DFT results

Ba2PtZn2 (space group C2/m, No. 12) / r²SCAN / plasma frequency 2.77 eV / rms Fermi velocity 4.02 ×10⁵ m/s / resistivity times mean free path 27.8 ×10⁻¹⁶ Ω m² / lowest plasma frequency 2.47 eV / highest plasma frequency 3.13 eV / resistivity times mean free path along best axis 22.9 ×10⁻¹⁶ Ω m²
EuScAs (space group I4/mmm) / r²SCAN / plasma frequency 1.93 eV / rms Fermi velocity 2.58 ×10⁵ m/s / resistivity times mean free path 35.8 ×10⁻¹⁶ Ω m² / lowest plasma frequency 1.44 eV / highest plasma frequency 2.13 eV / resistivity times mean free path along best axis 30.4 ×10⁻¹⁶ Ω m²
UWB4 (space group Cmmm, No. 65) / r²SCAN / plasma frequency 1.74 eV / rms Fermi velocity 1.84 ×10⁵ m/s / resistivity times mean free path 31.9 ×10⁻¹⁶ Ω m² / lowest plasma frequency 1.65 eV / highest plasma frequency 1.90 eV / resistivity times mean free path along best axis 27.8 ×10⁻¹⁶ Ω m²
TaPt8Al2 (space group C2/m) / r²SCAN / plasma frequency 3.05 eV / rms Fermi velocity 3.05 ×10⁵ m/s / resistivity times mean free path 18.2 ×10⁻¹⁶ Ω m² / lowest plasma frequency 2.51 eV / highest plasma frequency 3.39 eV / resistivity times mean free path along best axis 15.4 ×10⁻¹⁶ Ω m²
HfNiPdZn (space group F-43m, No. 216) / r²SCAN / plasma frequency 5.50 eV / rms Fermi velocity 5.68 ×10⁵ m/s / resistivity times mean free path 9.46 ×10⁻¹⁶ Ω m²
Ca3Ir2Cu2Si4 (space group Immm, No. 71) / r²SCAN / plasma frequency 3.41 eV / rms Fermi velocity 5.23 ×10⁵ m/s / resistivity times mean free path 22.6 ×10⁻¹⁶ Ω m² / lowest plasma frequency 1.86 eV / highest plasma frequency 4.04 eV / resistivity times mean free path along best axis 16.0 ×10⁻¹⁶ Ω m²
EuAcMg2 (space group P4/mmm, No. 123) / r²SCAN / plasma frequency 1.97 eV / rms Fermi velocity 2.71 ×10⁵ m/s / resistivity times mean free path 37.1 ×10⁻¹⁶ Ω m² / lowest plasma frequency 1.85 eV / highest plasma frequency 2.19 eV / resistivity times mean free path along best axis 30.4 ×10⁻¹⁶ Ω m²
Ti6MnRh5 (space group Cmmm) / r²SCAN / plasma frequency 4.27 eV / rms Fermi velocity 3.16 ×10⁵ m/s / resistivity times mean free path 9.34 ×10⁻¹⁶ Ω m² / lowest plasma frequency 3.46 eV / highest plasma frequency 5.47 eV / resistivity times mean free path along best axis 5.91 ×10⁻¹⁶ Ω m²
Ru3Pt5 (space group P4/mmm) / r²SCAN / plasma frequency 6.33 eV / rms Fermi velocity 4.42 ×10⁵ m/s / resistivity times mean free path 5.91 ×10⁻¹⁶ Ω m² / lowest plasma frequency 4.74 eV / highest plasma frequency 6.99 eV / resistivity times mean free path along best axis 4.83 ×10⁻¹⁶ Ω m²
LaScAg2 (space group P4/mmm, No. 123) / r²SCAN / plasma frequency 4.51 eV / rms Fermi velocity 4.81 ×10⁵ m/s / resistivity times mean free path 12.2 ×10⁻¹⁶ Ω m² / lowest plasma frequency 3.52 eV / highest plasma frequency 4.93 eV / resistivity times mean free path along best axis 10.5 ×10⁻¹⁶ Ω m²
Ti3RuCu2 (space group P4/mmm, No. 123) / r²SCAN / plasma frequency 3.65 eV / rms Fermi velocity 3.52 ×10⁵ m/s / resistivity times mean free path 13.7 ×10⁻¹⁶ Ω m² / lowest plasma frequency 2.49 eV / highest plasma frequency 4.11 eV / resistivity times mean free path along best axis 10.7 ×10⁻¹⁶ Ω m²
Pd4Pt2In (space group C2/m, No. 12) / r²SCAN / plasma frequency 3.81 eV / rms Fermi velocity 3.30 ×10⁵ m/s / resistivity times mean free path 13.2 ×10⁻¹⁶ Ω m² / lowest plasma frequency 3.62 eV / highest plasma frequency 4.00 eV / resistivity times mean free path along best axis 11.2 ×10⁻¹⁶ Ω m²
Zr4N (space group Pm-3m, No. 221) / r²SCAN / plasma frequency 4.45 eV / rms Fermi velocity 4.20 ×10⁵ m/s / resistivity times mean free path 10.8 ×10⁻¹⁶ Ω m²
Ca2La4Sb3N2 (space group I4/mmm, No. 139) / r2SCAN+rVV10 / plasma frequency 1.84 eV / rms Fermi velocity 3.59 ×10⁵ m/s / resistivity times mean free path 55.9 ×10⁻¹⁶ Ω m² / lowest plasma frequency 0.51 eV / highest plasma frequency 2.23 eV / resistivity times mean free path along best axis 38.3 ×10⁻¹⁶ Ω m²
Hf2PdPt3 (space group P4mm, No. 99) / r²SCAN / plasma frequency 4.46 eV / rms Fermi velocity 4.83 ×10⁵ m/s / resistivity times mean free path 13.4 ×10⁻¹⁶ Ω m² / lowest plasma frequency 3.81 eV / highest plasma frequency 4.75 eV / resistivity times mean free path along best axis 12.4 ×10⁻¹⁶ Ω m²
Sc6CoRh5 (space group Cmmm, No. 65) / r²SCAN / plasma frequency 3.47 eV / rms Fermi velocity 5.38 ×10⁵ m/s / resistivity times mean free path 23.8 ×10⁻¹⁶ Ω m² / lowest plasma frequency 3.41 eV / highest plasma frequency 3.57 eV / resistivity times mean free path along best axis 23.0 ×10⁻¹⁶ Ω m²
Nb5Ni4P4 (space group I4/m, No. 87) / r²SCAN / plasma frequency 2.41 eV / rms Fermi velocity 2.69 ×10⁵ m/s / resistivity times mean free path 23.7 ×10⁻¹⁶ Ω m² / lowest plasma frequency 2.31 eV / highest plasma frequency 2.61 eV / resistivity times mean free path along best axis 20.9 ×10⁻¹⁶ Ω m²
Ba4SbI3 (space group P2/c) / r2SCAN+rVV10 / plasma frequency 3.09 eV / rms Fermi velocity 5.77 ×10⁵ m/s / resistivity times mean free path 31.2 ×10⁻¹⁶ Ω m² / lowest plasma frequency 2.88 eV / highest plasma frequency 3.25 eV / resistivity times mean free path along best axis 28.5 ×10⁻¹⁶ Ω m²
Y2Pd4ZnSn3 (space group P-4m2, No. 115) / r²SCAN / plasma frequency 4.44 eV / rms Fermi velocity 5.52 ×10⁵ m/s / resistivity times mean free path 14.4 ×10⁻¹⁶ Ω m² / lowest plasma frequency 3.20 eV / highest plasma frequency 4.94 eV / resistivity times mean free path along best axis 11.5 ×10⁻¹⁶ Ω m²
WRh5Ga4 (space group P4/mmm, No. 123) / r²SCAN / plasma frequency 4.65 eV / rms Fermi velocity 5.46 ×10⁵ m/s / resistivity times mean free path 14.7 ×10⁻¹⁶ Ω m² / lowest plasma frequency 4.31 eV / highest plasma frequency 4.81 eV / resistivity times mean free path along best axis 14.0 ×10⁻¹⁶ Ω m²
NbCoCuAl (space group F-43m, No. 216) / r²SCAN / plasma frequency 0.70 eV / rms Fermi velocity 1.70 ×10⁵ m/s / resistivity times mean free path 194 ×10⁻¹⁶ Ω m²
ZrFe (space group Cmcm, No. 63) / r²SCAN / plasma frequency 3.30 eV / rms Fermi velocity 2.83 ×10⁵ m/s / resistivity times mean free path 14.0 ×10⁻¹⁶ Ω m² / lowest plasma frequency 2.01 eV / highest plasma frequency 4.43 eV / resistivity times mean free path along best axis 8.23 ×10⁻¹⁶ Ω m²
PdCr2S4 (space group Fd-3m, No. 227) / r²SCAN / plasma frequency 2.78 eV / rms Fermi velocity 3.58 ×10⁵ m/s / resistivity times mean free path 24.3 ×10⁻¹⁶ Ω m² / spin polarisation of current -4 %
Zr10GeBi6 (space group P-31m, No. 162) / r²SCAN / plasma frequency 2.16 eV / rms Fermi velocity 2.56 ×10⁵ m/s / resistivity times mean free path 31.6 ×10⁻¹⁶ Ω m² / lowest plasma frequency 1.80 eV / highest plasma frequency 2.76 eV / resistivity times mean free path along best axis 22.1 ×10⁻¹⁶ Ω m²